Simulation summary

Calculations on VNbCN (space group P3m1) with PBEsol yield a Debye temperature derived from elastic moduli of 717.8 K.